Calculated properties

ordered ZnSe$_{0.75}$S$_{0.25}$ (space group P-43m), F-for-Se substitution, under the most favorable growth conditions for the defect
functional: r²SCAN with HSE06 band edges
E$_f$(q = +1, E$_F$ = E$_{VBM}$): -0.25 eV
E$_f$(q = -1, E$_F$ = E$_{VBM}$): 3.77 eV

Sc2TeSe2 (space group Immm), Zr on Sc's site, in the growth that favours it most
functional: r²SCAN+rVV10 with HSE06 band edges
E$_f$(q = +1, E$_F$ = E$_{VBM}$): -0.62 eV
E$_f$(q = 0, E$_F$ = E$_{VBM}$): 0.47 eV
E$_f$(q = -1, E$_F$ = E$_{VBM}$): 2.28 eV

Pb2NbO2(SeO3)2Cl (space group P21), Cl on O's site, site 2a at 0.33 0.51 0.76, in the growth that favours it most
functional: r²SCAN with HSE06 band edges
E$_f$(q = -1, E$_F$ = E$_{VBM}$): 4.42 eV

Na4MgTeO6 (space group C2), Li on Mg's site, in the growth that favours it most
functional: r²SCAN with HSE06 band edges
remark: further charges may be stable
E$_f$(q = +1, E$_F$ = E$_{VBM}$): 1.19 eV
E$_f$(q = 0, E$_F$ = E$_{VBM}$): 0.78 eV
E$_f$(q = -1, E$_F$ = E$_{VBM}$): 2.65 eV

AlF3 (space group Cmcm), Be on Al's site, site 4a at 0 0 0, in the growth that favours it most
functional: r²SCAN with HSE06 band edges
remark: further charges may be stable
E$_f$(q = 0, E$_F$ = E$_{VBM}$): 1.46 eV
E$_f$(q = -1, E$_F$ = E$_{VBM}$): 5.27 eV

YAG (yttrium aluminum garnet) (space group Ia-3d), Ta-for-Al substitution, Wyckoff position 16a at (0, 0, 0), chemical potentials most favourable to the defect
functional: r²SCAN with HSE06 band edges
E$_f$(q = +2, E$_F$ = E$_{VBM}$): -7.22 eV
E$_f$(q = +1, E$_F$ = E$_{VBM}$): -2.51 eV
E$_f$(q = 0, E$_F$ = E$_{VBM}$): 2.98 eV
E$_f$(q = -1, E$_F$ = E$_{VBM}$): 8.73 eV
E$_f$(q = -2, E$_F$ = E$_{VBM}$): 15.05 eV

SrMg$_2$N$_2$ (space group P-3m1), Fe-for-Mg substitution, under the most favorable growth conditions for the defect
functional: r²SCAN with HSE06 band edges
E$_f$(q = 0, E$_F$ = E$_{VBM}$): 1.52 eV
E$_f$(q = -1, E$_F$ = E$_{VBM}$): 4.45 eV

strontianite (SrCO3) (space group Pnma), Na on Sr's site, in the growth that favours it most
functional: r²SCAN with HSE06 band edges
remark: further charges may be stable
E$_f$(q = 0, E$_F$ = E$_{VBM}$): 0.99 eV
E$_f$(q = -1, E$_F$ = E$_{VBM}$): 2.66 eV

CaGe$_2$O$_5$ (space group Pbam), Sm-for-Ca substitution, under the most favorable growth conditions for the defect
functional: r²SCAN with HSE06 band edges
E$_f$(q = +1, E$_F$ = E$_{VBM}$): -3.57 eV
E$_f$(q = 0, E$_F$ = E$_{VBM}$): 1.26 eV

hexagonal La3CuSnSe7 (space group P6_3), La antisite on the Cu site (La_Cu), optimal growth conditions for forming the defect
functional: r²SCAN+rVV10 with HSE06 band edges
remark: further charges may be stable
E$_f$(q = +2, E$_F$ = E$_{VBM}$): 0.27 eV

stannite Cu$_2$CdSnTe$_4$, Cd-on-Cu antisite, under the most favorable growth conditions for the defect
functional: r²SCAN+rVV10 with HSE06 band edges
E$_f$(q = +1, E$_F$ = E$_{VBM}$): 0.05 eV
E$_f$(q = 0, E$_F$ = E$_{VBM}$): 0.74 eV

double perovskite barium magnesium tungstate, Al-for-Mg substitution, under the most favorable growth conditions for the defect
functional: r²SCAN with HSE06 band edges
remark: further charges may be stable
E$_f$(q = +1, E$_F$ = E$_{VBM}$): -2.87 eV
E$_f$(q = 0, E$_F$ = E$_{VBM}$): 0.91 eV

InGa3N4 (space group P-43m), N on In's site, in equilibrium with the phases into which the crystal would decompose
functional: r²SCAN with HSE06 band edges
remark: further charges may be stable
E$_f$(q = +2, E$_F$ = E$_{VBM}$): 4.67 eV
E$_f$(q = +1, E$_F$ = E$_{VBM}$): 5.33 eV
E$_f$(q = 0, E$_F$ = E$_{VBM}$): 7.39 eV

K2Ge(IO3)6 (space group R-3), Cl on O's site, site 18f at 0.05 0.57 0.36, in equilibrium with the phases into which the crystal would decompose
functional: r²SCAN with HSE06 band edges
remark: further charges may be stable
E$_f$(q = +1, E$_F$ = E$_{VBM}$): 0.29 eV
E$_f$(q = 0, E$_F$ = E$_{VBM}$): 3.20 eV
E$_f$(q = -1, E$_F$ = E$_{VBM}$): 6.05 eV

AcCl3 (space group P63/m), S on Cl's site, in the growth that favours it most
functional: r²SCAN+rVV10 with HSE06 band edges
E$_f$(q = +3, E$_F$ = E$_{VBM}$): -2.22 eV
E$_f$(q = +2, E$_F$ = E$_{VBM}$): -1.09 eV
E$_f$(q = +1, E$_F$ = E$_{VBM}$): -0.32 eV
E$_f$(q = 0, E$_F$ = E$_{VBM}$): 1.41 eV
E$_f$(q = -1, E$_F$ = E$_{VBM}$): 3.96 eV

Na$_3$Tm$_2$InSe$_6$ (space group C2/m), vacancy on the Na sublattice, 4g position, fractional coordinates 0, 0.33, 0, growth environment where the defect forms most readily
functional: r²SCAN+rVV10 with HSE06 band edges
remark: further charges may be stable
E$_f$(q = +1, E$_F$ = E$_{VBM}$): 1.37 eV
E$_f$(q = 0, E$_F$ = E$_{VBM}$): 1.15 eV
E$_f$(q = -1, E$_F$ = E$_{VBM}$): 1.42 eV